Compound	Space group	Functional	Result
Zr2As	P4/nmm	r2SCAN+rVV10	conventional cell volume (Z = 2) 128.5 Å³
half-Heusler TiPdSn	-	r2SCAN meta-GGA	cell volume V (Z = 4) 234.8 Å³; volume per atom 19.57 Å³
CaAlSiH	P3m1, trigonal	GGA-PBE	unit cell volume (Z = 1) 69.92 Å³; volume per atom 17.48 Å³
SrMgCuP₂	P3m1, trigonal	RPBE	unit cell volume 109.7 Å³; number of atoms in the cell 5
TaZnGa₂	P4/mmm, tetragonal	GGA-PBEsol	unit cell volume 60.41 Å³; number of formula units Z 1
CaPdAu₂	P4/mmm, tetragonal	r2SCAN meta-GGA	conventional cell volume 73.72 Å³; number of formula units Z 1
Cs₃Rb₃Cl₃IBr₂	Cmm2, orthorhombic	SevenNet-0 (machine-learned potential)	cell volume (Z = 2) 925.2 Å³
Cu₂CdSiSe₂Te₂	C2, monoclinic	MACE-MPA-0 (machine-learned potential)	conventional cell volume 416.8 Å³; number of formula units Z 2
Cr₂AlB₂ MAB phase	-	PET-OMat-S (machine-learned potential)	volume of the conventional unit cell 94.27 Å³; number of atoms in the cell 10
trigonal BaSi2	P-3m1	PET-OMAD-S (machine-learned potential)	cell volume V 73.72 Å³; number of atoms in the cell 3
Xe	P63/mmc	rev-vdW-DF2	cell volume (2 atoms) 119.7 Å³
CdTe	P6₃/mmc, hexagonal	SevenNet-0 (machine-learned potential)	unit cell volume 117.7 Å³; number of formula units Z 2; volume per atom 29.42 Å³
NaCaP	F4̄3m, cubic	DFT-LDA	unit-cell volume (12 atoms) 289.8 Å³
AlBNAs	P6̄m2, hexagonal	PBEsol+D3	unit cell volume 63.81 Å³; number of atoms in the cell 4; volume per atom 15.95 Å³
TiTa₃V₈B₈C₄	Cmmm, orthorhombic	GGA-PBEsol	cell volume (Z = 2) 461.8 Å³
InGa₄AlAs₆	P3m1, trigonal	SevenNet-l3i5 (machine-learned potential)	unit cell volume (Z = 1) 297.1 Å³
TaP	Fm3̄m, cubic	optB88-vdW	cell volume V 130.4 Å³; number of atoms in the cell 8
MgHg₂Te₃	Cmc2₁, orthorhombic	WC	cell volume (Z = 4) 830.8 Å³; volume per atom 34.61 Å³
C36H29N3O8	P1	r2SCAN+rVV10	unit cell volume 711.4 Å³; number of formula units Z 1
Ac₃NpO₆Cl₃	P6₃/m, hexagonal	r2SCAN meta-GGA	cell volume 476.3 Å³; number of atoms in the cell 26; volume per atom 18.32 Å³
BaCa₄Te₅	C2/m, monoclinic	GGA-PBEsol	unit cell volume 664.1 Å³; number of formula units Z 2
Hf₃VC₄	I4/mmm, tetragonal	r2SCAN+SOC	cell volume (Z = 2) 186.2 Å³; volume per atom 11.63 Å³
KCaI₃	Cmcm, orthorhombic	r2SCAN+rVV10	unit cell volume 786.6 Å³; number of atoms in the cell 20
WReCo₂Si₂	Imm2, orthorhombic	r2SCAN meta-GGA	unit cell volume (12 atoms) 141.2 Å³